With r²SCAN, we obtain for LaCuOSe [P4/nmm, No. 129] a density of 6.81 g/cm³, a ΔE vs. competing phases of -41 meV per atom and a cohesive energy of 5.52 eV per atom.
Calculations on CdZn7Se8 [P3m1, No. 156] with HSE yield a density of 5.231 g/cm³, a nearest-neighbor distance averaged over all atoms of 2.479 Å, a unit cell dimension a of 4.059 Å, a unit-cell edge length c of 26.74 Å and a ⟨d_NN⟩ (Se site, 4-fold coordination) of 2.494 Å.
With r²SCAN, we obtain for Fe7Co [C2/m, No. 12] a density of 8.05 g/cm³.
With r²SCAN, we obtain for Cr4In [I4/m] (remark: not the ground state; doubtful) a density of 8.252 g/cm³, a nearest-neighbor distance averaged over all atoms of 2.493 Å, a unit cell dimension a of 6.657 Å, a unit-cell edge length c of 2.932 Å and an average distance from In to its 14 nearest neighbors of 2.782 Å.
Calculations on Fr2RbTaPo4 [I-42m, No. 121] with r²SCAN+rVV10 yield a density of 6.58 g/cm³ and an energy of formation including the spin-orbit interaction of -0.616 eV per atom.
With r²SCAN, we obtain for GdV [Pm-3m, No. 221] a density of 7.29 g/cm³, a ΔE vs. competing phases of 190 meV per atom, a cohesive energy of 4.16 eV per atom and a density of states at the Fermi level of 0.94 per eV per atom.
Calculations on a-La0.43Si0.43Y0.14O1.715 with a learned potential yield a density of 4.693 g/cm³, a number density of 68.695 atoms/nm³ and a mean cationic coordination number of 5.822.
As measured, NaAlO2 (R-3m) has a density of 3.61 g/cm³ (α-NaFeO2 type, high-pressure form, synthesised at 110 kbar and 900 C). Calculations on α-NaAlO2 with r²SCAN yield a density of 3.62 g/cm³, a ΔE vs. competing phases of 29 meV per atom and a cohesive energy of 5.37 eV per atom.
With r²SCAN+U, we obtain for Mn2Ti2O7 [C2/m, No. 12] a density of 3.87 g/cm³.
Calculations on a-Y0.38Al0.34Hf0.28OxNy (N/(N+O) = 0.44) with r²SCAN+rVV10 (remark: a learned potential made the glass) yield a density of 6.08 g/cm³.
Calculations on Hf4C3N [R-3m] with r²SCAN yield a density of 12.91 g/cm³, a ΔE vs. competing phases of 9 meV per atom, a cohesive energy of 8.03 eV per atom and a density of states at the Fermi level of 0.14 per eV per atom.
Calculations on TaVO5 [Cmcm, No. 63] with r²SCAN yield a density of 4.44 g/cm³, a ΔE vs. competing phases of -37 meV per atom and a cohesive energy of 6.67 eV per atom.
Calculations on Tb10In3Sb3 [P-62m] (no spin) with r²SCAN+rVV10 yield a density of 8.46 g/cm³ and a density of states at the Fermi level of 0.633 per eV per atom.
Calculations on Ni3Au2AgPb2 [Amm2] with r²SCAN yield a density of 12.34 g/cm³, a nearest-neighbor distance averaged over all atoms of 2.558 Å, a unit cell dimension a of 4.020 Å, a cell length b of 6.819 Å, a unit-cell edge length c of 10.72 Å and a ⟨d_NN⟩ (Pb site, 12-fold coordination) of 3.130 Å.
With GGA-PBEsol, we obtain for Hf4Zr3N [P6322] a density of 10.56 g/cm³ and a density of states at the Fermi level of 0.72 per eV per atom.
With r²SCAN, we obtain for RbBa3Sr4Ir4Ta4O24 [P-43m, No. 215] a density of 8.73 g/cm³, a ΔE vs. competing phases of 32 meV per atom, a cohesive energy of 6.15 eV per atom and a density of states at the Fermi level of 0.28 per eV per atom.
With GGA-PBEsol, we obtain for Sc2Fe2CoAl [C2/m] a density of 5.621 g/cm³, a nearest-neighbor distance averaged over all atoms of 2.586 Å, a unit cell dimension a of 8.566 Å, a cell length b of 4.918 Å, a unit-cell edge length c of 4.902 Å and a lattice parameter β (conventional cell) of 124.6 degrees.
With r²SCAN+rVV10, we obtain for a-Si0.62Ca0.38O1.62 (remark: a learned potential made the glass) a density of 2.70 g/cm³.
Experimentally, Mg2GeO4 (olivine, Pnma) has a density of 4.018 g/cm³ (298 K). With GGA-PBEsol, we obtain for Mg2GeO4 [P-3m1, No. 164] a density of 3.991 g/cm³, a nearest-neighbor distance averaged over all atoms of 1.854 Å, a unit cell dimension a of 5.995 Å and a unit-cell edge length c of 4.953 Å.
With r²SCAN, we obtain for TiSn2O4 [P42/mbc, No. 135] a density of 5.38 g/cm³, a ΔE vs. competing phases of 23 meV per atom and a cohesive energy of 5.43 eV per atom.
With r²SCAN, we obtain for HfSc2B6 [P6/mmm] a density of 6.167 g/cm³, a nearest-neighbor distance averaged over all atoms of 2.047 Å, a unit cell dimension a of 5.444 Å, a unit-cell edge length c of 3.497 Å and a ⟨d_NN⟩ (Sc site, 12-fold coordination) of 2.521 Å.
With r²SCAN+U+rVV10, we obtain for VSiF7 [P1, No. 1] a density of 2.91 g/cm³ and a ΔE vs. competing phases of 23 meV per atom.
Calculations on Be6BC2 [Immm, No. 71] with r²SCAN yield a density of 2.31 g/cm³, a ΔE vs. competing phases of 79 meV per atom, a cohesive energy of 5.04 eV per atom and a density of states at the Fermi level of 0.11 per eV per atom.
With GGA-PBEsol, we obtain for Tl3AlSn4 [Cmmm, No. 65] a density of 8.802 g/cm³, a nearest-neighbor distance averaged over all atoms of 3.206 Å, a unit cell dimension a of 4.712 Å, a cell length b of 4.896 Å, a unit-cell edge length c of 18.24 Å and a ⟨d_NN⟩ (Tl site, 12-fold coordination) of 3.417 Å.
With r²SCAN, we obtain for CaPd5C3 [P4/mmm, No. 123] a density of 7.56 g/cm³, a ΔE vs. competing phases of 359 meV per atom, a cohesive energy of 4.94 eV per atom and a density of states at the Fermi level of 0.14 per eV per atom.
Calculations on Ce3Pd6Sb5 [Pmmn] with r²SCAN yield a density of 9.00 g/cm³, a ΔE vs. competing phases of -16 meV per atom, a cohesive energy of 4.46 eV per atom and a density of states at the Fermi level of 0.56 per eV per atom.
Measurements on CuGeO3 (Pmma) find a density of 5.1 g/cm³ (300 K). With r²SCAN+U, we obtain for CuGeO3 [P21/c, No. 14] a density of 5.98 g/cm³ and a ΔE vs. competing phases of 61 meV per atom.
Calculations on NiAlTaO6 [P2/c, No. 13] with r²SCAN+U yield a density of 6.60 g/cm³ and a ΔE vs. competing phases of 88 meV per atom.
Calculations on TiWMn2 [Fm-3m, No. 225] with r²SCAN yield a density of 10.89 g/cm³, a cohesive energy of 4.86 eV per atom and a density of states at the Fermi level of 0.25 per eV per atom.
Calculations on amorphous Fe74B20P6 with r²SCAN (remark: a learned potential made the glass) yield a density of 7.16 g/cm³.
Calculations on Cs2Cu2SnO4 [C2/c, No. 15] with r²SCAN yield a density of 4.49 g/cm³, a ΔE vs. competing phases of 56 meV per atom and a cohesive energy of 3.94 eV per atom.
With r²SCAN, we obtain for VCr2C2 [Cmcm, No. 63] a density of 6.18 g/cm³.